## TiS2 [P6_3mc, no. 186], 2D slab, 5L
optPBE-vdW results
cleavage energy: 0.36 J/m²

## ZnAl2Se4 [I-4], electrons
HSE06 + spin-orbit coupling results
highest power factor over relaxation time (300 K): 7.0 ×10¹⁰ W/(m K² s)
highest power factor over relaxation time (600 K): 25 ×10¹⁰ W/(m K² s)
highest power factor over relaxation time (900 K): 50 ×10¹⁰ W/(m K² s)

## AgMg2InSe4 [I-42m, no. 121], Al_Mg center
DD-RSH-CAM results
transition level above valence band (+1/0): 2.85 eV
transition level below conduction band (+1/0): 0.04 eV

## Ca2Ag2Zn [P4/mbm, no. 127]
r2SCAN meta-GGA results
interband ε2 (0.5 eV): 43
interband ε2 (0.75 eV): 46
interband ε2 (1 eV): 38
interband ε2 (1.25 eV): 21
interband ε2 (1.5 eV): 14
interband ε2 (2 eV): 6.9

## Cu3Au [I4/mmm]
r2SCAN meta-GGA results
shear modulus: 45 GPa
Young's modulus: 123 GPa
lab value: Cu3Au (fcc, Fm-3m): Young's modulus 114.74 GPa (polycrystal)

## ordered Cd0.5Zn0.5O [I-42d, no. 122]
r2SCAN meta-GGA results
mean electron effective mass: 0.11 electron masses

## Ti2NbSb [P4/mmm, no. 123]
r2SCAN meta-GGA results
log moment slope with log volume: 12.1
hydrostatic bulk modulus: 135 GPa

## BaRe2O8 [I-4, no. 82]
r2SCAN meta-GGA results
static dielectric constant: 5.7

## BaMg2Sb2 [P-3m1, no. 164], n-type carriers
HSE06 + spin-orbit coupling results
Seebeck coefficient at 600 K (doping 1e+18 per cm³): -606 μV/K
Seebeck coefficient at 600 K (doping 1e+19 per cm³): -408 μV/K
Seebeck coefficient at 600 K (doping 1e+20 per cm³): -218 μV/K
Seebeck coefficient at 600 K (doping 1e+21 per cm³): -69 μV/K

## La2GeTiO6 [R-3, no. 148]
DFT (PBEsol) results
remark: doubtful
hole mass (harmonic mean over directions): 0.573 m_e

## Ba2LaCu2Si2 [R-3m, no. 166]
r2SCAN+rVV10 results
volume: 29.4 Å³ per atom

## Mg2Ga2Se2S3 [P-3m1]
r2SCAN+rVV10 results
energy above hull: 2 meV/atom
cohesive energy: 3.89 eV/atom
density: 3.83 g/cm³

## CsNaMg2Sb2 [P4mm]
r2SCAN+rVV10 shifted to the HSE06 gap results
refractive index at 589 nm (across c): 3.29
refractive index at 589 nm (along c): 3.43

## La2FeN2 [I4/mmm, no. 139]
r2SCAN meta-GGA results
mean Bader basin volume (La): 20.4 Å³
mean Bader basin volume (Fe): 17.9 Å³
mean Bader basin volume (N): 14.7 Å³

## Ge3Sb2O9 [P6_3/m, no. 176]
r2SCAN and r2SCAN+rVV10 results
highest polar longitudinal frequency: 928 cm-1

## SrPtPb [P-6m2, no. 187]
MACE-MPA-0 (machine-learned potential) results
formation energy: -0.60 eV per atom